compound	space group	theory	result
monoclinic Ba2Ir2In	C2/c, No. 15	DFT (r2SCAN)	imaginary part of the interband dielectric function at 0.5 eV 19; imaginary part of the interband dielectric function at 0.75 eV 21; imaginary part of the interband dielectric function at 1 eV 19; imaginary part of the interband dielectric function at 1.25 eV 19; imaginary part of the interband dielectric function at 1.5 eV 17; imaginary part of the interband dielectric function at 2 eV 19
LaPt4Si12	Im-3	DFT (r2SCAN)	imaginary part of the interband dielectric function at 3 eV 17; imaginary part of the interband dielectric function at 5 eV 9.5
orthorhombic DyNiC2	Amm2, No. 38	DFT (r2SCAN)	imaginary part of the interband dielectric function at 3 eV 9.0; imaginary part of the interband dielectric function at 5 eV 5.4
hexagonal CuAl6Si2	P-62m, No. 189	DFT (r2SCAN)	imaginary part of the interband dielectric function at 3 eV 22; imaginary part of the interband dielectric function at 5 eV 3.8
orthorhombic SrSi	Cmcm, No. 63	DFT (r2SCAN)	imaginary part of the interband dielectric function at 0.5 eV 14; imaginary part of the interband dielectric function at 0.75 eV 9.2; imaginary part of the interband dielectric function at 1 eV 5.1; imaginary part of the interband dielectric function at 1.25 eV 6.5; imaginary part of the interband dielectric function at 1.5 eV 6.1; imaginary part of the interband dielectric function at 2 eV 8.4
tetragonal Ca2MgAu7	P-4m2, No. 115	DFT (r2SCAN)	imaginary part of the interband dielectric function at 0.5 eV 98; imaginary part of the interband dielectric function at 0.75 eV 50; imaginary part of the interband dielectric function at 1 eV 29; imaginary part of the interband dielectric function at 1.25 eV 17; imaginary part of the interband dielectric function at 1.5 eV 15; imaginary part of the interband dielectric function at 2 eV 11
orthorhombic BaSc4S6	Cmcm, No. 63	DFT (r2SCAN)	imaginary part of the interband dielectric function at 0.5 eV 10; imaginary part of the interband dielectric function at 0.75 eV 11; imaginary part of the interband dielectric function at 1 eV 11; imaginary part of the interband dielectric function at 1.25 eV 3.2; imaginary part of the interband dielectric function at 1.5 eV 1.9; imaginary part of the interband dielectric function at 2 eV 1.6
La2Pt4AgZn3	P-4m2	DFT (r2SCAN)	imaginary part of the interband dielectric function at 0.5 eV 69; imaginary part of the interband dielectric function at 0.75 eV 48; imaginary part of the interband dielectric function at 1 eV 42; imaginary part of the interband dielectric function at 1.25 eV 29; imaginary part of the interband dielectric function at 1.5 eV 23; imaginary part of the interband dielectric function at 2 eV 15
trigonal La3MgP2N6	P-3m1, No. 164	DFT (r2SCAN)	imaginary part of the interband dielectric function at 3 eV 2.8; imaginary part of the interband dielectric function at 5 eV 6.6
TiCo4Zn	F-43m	DFT (r2SCAN)	imaginary part of the interband dielectric function at 0.5 eV 95; imaginary part of the interband dielectric function at 0.75 eV 77; imaginary part of the interband dielectric function at 1 eV 45; imaginary part of the interband dielectric function at 1.25 eV 40; imaginary part of the interband dielectric function at 1.5 eV 33; imaginary part of the interband dielectric function at 2 eV 25
orthorhombic Y6IrCu5	Cmmm, No. 65	DFT (r2SCAN)	imaginary part of the interband dielectric function at 0.5 eV 76; imaginary part of the interband dielectric function at 0.75 eV 37; imaginary part of the interband dielectric function at 1 eV 22; imaginary part of the interband dielectric function at 1.25 eV 14; imaginary part of the interband dielectric function at 1.5 eV 9.1; imaginary part of the interband dielectric function at 2 eV 7.9
rhombohedral SrCuF6	R-3m, No. 166	DFT (r2SCAN)	imaginary part of the interband dielectric function at 3 eV 2.8; imaginary part of the interband dielectric function at 5 eV 1.9
Mg2CoGa8	P4/mmm	DFT (r2SCAN)	imaginary part of the interband dielectric function at 0.5 eV 128; imaginary part of the interband dielectric function at 0.75 eV 108; imaginary part of the interband dielectric function at 1 eV 73; imaginary part of the interband dielectric function at 1.25 eV 56; imaginary part of the interband dielectric function at 1.5 eV 45; imaginary part of the interband dielectric function at 2 eV 40
orthorhombic Sc3NiIr2	Cmmm, No. 65	DFT (r2SCAN)	imaginary part of the interband dielectric function at 0.5 eV 97; imaginary part of the interband dielectric function at 0.75 eV 46; imaginary part of the interband dielectric function at 1 eV 32; imaginary part of the interband dielectric function at 1.25 eV 25; imaginary part of the interband dielectric function at 1.5 eV 18; imaginary part of the interband dielectric function at 2 eV 9.8
LaScCu2Si2	P-3m1	DFT (r2SCAN)	imaginary part of the interband dielectric function at 3 eV 10; imaginary part of the interband dielectric function at 5 eV 8.2
orthorhombic Ti4NbRu3	Pmmm, No. 47	DFT (r2SCAN)	imaginary part of the interband dielectric function at 3 eV 23; imaginary part of the interband dielectric function at 5 eV 13
orthorhombic La2Zn3	Fdd2, No. 43	DFT (r2SCAN)	imaginary part of the interband dielectric function at 0.5 eV 96; imaginary part of the interband dielectric function at 0.75 eV 73; imaginary part of the interband dielectric function at 1 eV 52; imaginary part of the interband dielectric function at 1.25 eV 42; imaginary part of the interband dielectric function at 1.5 eV 30; imaginary part of the interband dielectric function at 2 eV 20
hexagonal Hf4ZnC2Sb	P-6m2, No. 187	DFT (r2SCAN)	imaginary part of the interband dielectric function at 3 eV 9.3; imaginary part of the interband dielectric function at 5 eV 9.5
orthorhombic La2In3Si	Pmm2, No. 25	DFT (r2SCAN)	imaginary part of the interband dielectric function at 0.5 eV 20; imaginary part of the interband dielectric function at 0.75 eV 19; imaginary part of the interband dielectric function at 1 eV 25; imaginary part of the interband dielectric function at 1.25 eV 36; imaginary part of the interband dielectric function at 1.5 eV 28; imaginary part of the interband dielectric function at 2 eV 15
rhombohedral Ba6IrPt2	R-3, No. 148	DFT (r2SCAN)	imaginary part of the interband dielectric function at 0.5 eV 35; imaginary part of the interband dielectric function at 0.75 eV 19; imaginary part of the interband dielectric function at 1 eV 17; imaginary part of the interband dielectric function at 1.25 eV 9.8; imaginary part of the interband dielectric function at 1.5 eV 12; imaginary part of the interband dielectric function at 2 eV 9.2
tetragonal Sr2Ag3InGe4	P-4m2, No. 115	DFT (r2SCAN)	imaginary part of the interband dielectric function at 3 eV 13; imaginary part of the interband dielectric function at 5 eV 6.0
Sc2CSe	R-3m	DFT (r2SCAN)	imaginary part of the interband dielectric function at 3 eV 7.6; imaginary part of the interband dielectric function at 5 eV 9.2
LaMg5Sb4	P-3m1	r²SCAN+rVV10	imaginary part of the interband dielectric function at 3 eV 13; imaginary part of the interband dielectric function at 5 eV 8.8
NiGaSb	F-43m	DFT (r2SCAN)	imaginary part of the interband dielectric function at 3 eV 16; imaginary part of the interband dielectric function at 5 eV 11